First-principles data

1. MgZn3S4 (space group #121), Al replacing Mg: r²SCAN with HSE06 band edges ε(+/0) − E_v 3.57 eV, E_c − ε(+/0) 0.05 eV
2. Sr2InTaO6 (space group C2/m), Pm on Sr's site: r²SCAN with HSE06 band edges (remark: 4f levels left out) ε(+/0) − E_v 5.11 eV, E_c − ε(+/0) 0.61 eV, ε(0/-) − E_v 5.17 eV, E_c − ε(0/-) 0.55 eV
3. non-crystalline SiN1.333, Ce replacing Si, mean across sites: HSE06 (remark: this method failed its lab check in oxides; a learned potential made the glass; the carrier often lies away from the defect) ε(+/0) − E_v 0.58 eV, E_c − ε(+/0) 3.63 eV
4. Cu2ZnSnS4 (space group I-4), Al on Zn's site: DD-RSH-CAM (remark: further charges may be stable) ε(+/0) − E_v 1.72 eV, E_c − ε(+/0) 0.02 eV
5. α-GeTe, La replacing Ge: r²SCAN+rVV10 with HSE06 band edges (remark: further charges may be stable) ε(+/0) − E_v 0.72 eV, E_c − ε(+/0) 0.00 eV
6. hexagonal BN, Li replacing B: r²SCAN+rVV10 with HSE06 band edges ε(0/-) − E_v 2.62 eV, E_c − ε(0/-) 2.90 eV, ε(-/2-) − E_v 3.66 eV, E_c − ε(-/2-) 1.86 eV
7. zircon-type HfSiO4, N replacing O paired with interstitial H: PBE0 (remark: N_O–H_i(+6) may not be converged; the host may rearrange around N_O–H_i(+6)) ε(6+/2+) − E_v 0.99 eV
8. rhombohedral YOF (space group #166), O-on-F antisite: HSE06 (remark: further charges may be stable) ε(2+/+) − E_v 0.66 eV, E_c − ε(2+/+) 5.98 eV, ε(+/-) − E_v 1.62 eV, E_c − ε(+/-) 5.02 eV
9. Ag2Al2TeS3 (space group #5), vacant Te site: r²SCAN with HSE06 band edges ε(2+/0) − E_v 0.94 eV, E_c − ε(2+/0) 1.66 eV, ε(0/-) − E_v 1.93 eV, E_c − ε(0/-) 0.67 eV, ε(-/2-) − E_v 2.31 eV, E_c − ε(-/2-) 0.29 eV
10. InGaZnO4 (space group #10), N replacing O paired with a vacant Zn site, ordered alloy: r2SCAN (remark: N_O–v_Zn(+2) can rearrange into a lower defect; the host may rearrange around N_O–v_Zn(+2); the host may rearrange around N_O–v_Zn(+1); N_O–v_Zn can rearrange into a lower defect) ε(2+/+) − E_v 0.85 eV
11. BaSiO3 (space group #19), vacant Ba site: HSE06 (remark: further charges may be stable) ε(0/-) − E_v 1.04 eV, E_c − ε(0/-) 5.35 eV, ε(-/2-) − E_v 1.04 eV, E_c − ε(-/2-) 5.35 eV
12. SrHfSi3O9 (space group P-6c2), N on O's site, site 6k at 0.42 0.29 0.25: r²SCAN with HSE06 band edges (remark: further charges may be stable) ε(0/-) − E_v 2.69 eV, E_c − ε(0/-) 3.86 eV
13. SnPO3F (space group #14), interstitial Sn: HSE06 ε(4+/2+) − E_v 0.64 eV, E_c − ε(4+/2+) 3.82 eV, ε(2+/0) − E_v 2.28 eV, E_c − ε(2+/0) 2.18 eV, ε(0/-) − E_v 3.09 eV, E_c − ε(0/-) 1.36 eV
14. Ba2CaBi2 (space group Cmc21), Te on Bi's site, site 4a at 0 0.18 0.74: r²SCAN+rVV10 with HSE06 band edges ε(+/0) − E_v 1.34 eV, E_c − ε(+/0) 0.02 eV
15. Tb3CuSnS7 (space group #173), N replacing S, 2b site (1/3, 2/3, 0.81): DD-RSH-CAM (remark: further charges may be stable; 4f levels left out) ε(0/-) − E_v 1.53 eV, E_c − ε(0/-) 1.43 eV
16. Sr2Zr3O8 (space group #12), vacant O site, lattice site 4i, frac. coords [0.4, 0, 0.55]: r²SCAN with HSE06 band edges (remark: further charges may be stable) ε(2+/+) − E_v 3.43 eV, E_c − ε(2+/+) 2.08 eV, ε(+/0) − E_v 4.41 eV, E_c − ε(+/0) 1.10 eV